Computed values

DFT (PBEsol) run on trigonal MgRhF₆ [No. 143] (remark: another spin order may be lower) finished: total magnetic moment = 1.00 μB/formula unit
r2SCAN meta-GGA run on hexagonal HoCo₃B₂ [No. 191] (remark: 4f moments left out) finished: total magnetic moment = 0.00 μB/formula unit
TASK run on tetragonal MnAlPb [No. 129] (remark: another spin order may be lower) finished: total magnetic moment = 3.18 μB/formula unit
r2SCAN meta-GGA run on tetragonal BaCe₂ZnS₅ [No. 140] finished: total magnetic moment = 2.00 μB/formula unit
r2SCAN meta-GGA run on tetragonal Fe₄Co₄PtGa [No. 123] finished: total magnetic moment = 0.00 μB/formula unit
r2SCAN meta-GGA run on cubic Ru₂TaIn [No. 225] finished: total magnetic moment = 0.00 μB/formula unit
r2SCAN meta-GGA run on trigonal Hf₆Ta₂PbSnB₁₄ [No. 156] finished: total magnetic moment = 0.00 μB/formula unit
r2SCAN meta-GGA run on palmierite-type Ba₃Nb₂O₈ finished: total magnetic moment = 0.00 μB/formula unit
r²SCAN+rVV10 run on Pd(OH)2 [P-3m1] finished: total magnetic moment = 0.00 μB/formula unit
r²SCAN+U run on Bi2Fe4O9 [Pbam] finished: total magnetic moment = 0.00 μB/formula unit
r2SCAN meta-GGA run on rhombohedral NaBaIr [No. 166] finished: total magnetic moment = 0.00 μB/formula unit
r²SCAN+U+rVV10 run on monoclinic Ti₂VO₆ [No. 12] finished: total magnetic moment = 0.00 μB/formula unit
DFT (PBEsol) run on monoclinic VPdAu₆ [No. 12] (remark: another spin order may be lower) finished: total magnetic moment = 2.36 μB/formula unit
r²SCAN+U run on monoclinic SrCrVO₅ [No. 15] finished: total magnetic moment = 0.00 μB/formula unit
TPSS run on full-Heusler VNi₂Sn (remark: not the ground state) finished: total magnetic moment = 0.60 μB/formula unit
r2SCAN meta-GGA run on orthorhombic YFeAl₃ [No. 62] finished: total magnetic moment = 0.00 μB/formula unit